{"formula": "BaSc2F8 (barium scandium fluoride)", "sg": "C2/m, #12", "xc": "r2SCAN", "total magnetic moment [μB/formula unit]": 0.00}
{"formula": "Zn2PtO4 (zinc platinum oxide)", "sg": "Imma, #74", "xc": "r2SCAN", "total magnetic moment [μB/formula unit]": 0.00}
{"formula": "CrNbS4 (chromium niobium sulfide)", "sg": "Cmmm, #65", "xc": "LDA", "remark": "another spin order may be lower", "total magnetic moment [μB/formula unit]": 2.16}
{"formula": "Zn3AsP", "sg": "Pmm2, #25", "xc": "r2SCAN+rVV10", "total magnetic moment [μB/formula unit]": 0.00}
{"formula": "cubic CuCr2O4", "xc": "LDA", "total magnetic moment [μB/formula unit]": 5.00}
{"formula": "Zr5C3S2", "sg": "R-3m, #166", "xc": "r2SCAN", "total magnetic moment [μB/formula unit]": 0.00}
{"formula": "quartz (SiO2)", "sg": "P3121, #152", "xc": "r2SCAN+U", "total magnetic moment [μB/formula unit]": 0.00}
{"formula": "Th-Al compound ThAl", "sg": "Pnma, #62", "xc": "r2SCAN", "remark": "the magnetic order is undecided", "total magnetic moment [μB/formula unit]": 0.45}
{"formula": "Co-Cu compound CoCu5", "sg": "P4/mmm, #123", "xc": "PBEsol", "remark": "another spin order may be lower", "total magnetic moment [μB/formula unit]": 1.65}
{"formula": "Li3CrH3O", "sg": "Immm, #71", "xc": "r2SCAN", "total magnetic moment [μB/formula unit]": 0.00}
{"formula": "Fe-Co-Pt-Ni compound FeCo3PtNi3", "sg": "P-4m2, #115", "xc": "vdW-DF-cx", "remark": "another spin order may be lower", "total magnetic moment [μB/formula unit]": 9.85}
{"formula": "alpha-PrB3O6", "xc": "r2SCAN", "remark": "4f moments left out", "total magnetic moment [μB/formula unit]": 0.00}
{"formula": "PdCuC (palladium copper carbide)", "sg": "P3m1, #156", "xc": "r2SCAN", "total magnetic moment [μB/formula unit]": 0.00}
{"formula": "NiCr2Se4 (nickel chromium selenide)", "sg": "Fd-3m, #227", "xc": "PBE", "remark": "doubtful", "total magnetic moment [μB/formula unit]": 4.41}
{"formula": "LiBaBr3 (lithium barium bromide)", "sg": "Cmcm, #63", "xc": "r2SCAN", "total magnetic moment [μB/formula unit]": 0.00}
{"formula": "Mg3TeSe2", "sg": "Cc", "xc": "r2SCAN+rVV10", "total magnetic moment [μB/formula unit]": 0.00}